Calculated properties

1. BaLa2Rh (R-3m): r²SCAN density 5.30 g/cm³
2. tetragonal Sb1 Sn5 Te4 (I4/mmm): r²SCAN density 6.46 g/cm³, energy above competing phases 26 meV/atom, cohesive energy 2.98 eV/atom, states at Fermi level 0.24 per eV per atom
3. a-Si0.58Mg0.42O0.77N0.54: r2SCAN+rVV10 (remark: a learned potential made the glass) density 2.889 g/cm³, Young's modulus 145.011 GPa, mean coordination of the cations 4.285, mean bond length 1.866 Å, formation energy -2.174 eV/atom
4. orthorhombic O7 Sr1 Te2 (Imma): r²SCAN density 5.46 g/cm³, energy above competing phases 25 meV/atom, cohesive energy 4.15 eV/atom
5. MgCdZn2S4 (I-42m): r2SCAN+rVV10 density 3.83 g/cm³, energy above competing phases 32 meV/atom, cohesive energy 3.43 eV/atom
6. monoclinic Dy2 K1 Li1 Mo4 O16 (C2/c): r2SCAN+rVV10 density 5.46 g/cm³, energy above competing phases -13 meV/atom
7. PbReO4 (Cmcm): r²SCAN density 9.28 g/cm³, energy above competing phases -2 meV/atom, cohesive energy 5.25 eV/atom, states at Fermi level 0.21 per eV per atom
8. cubic Ag1 Se2 (Pa-3): r²SCAN density 6.37 g/cm³, energy above competing phases -22 meV/atom, cohesive energy 2.73 eV/atom, states at Fermi level 0.50 per eV per atom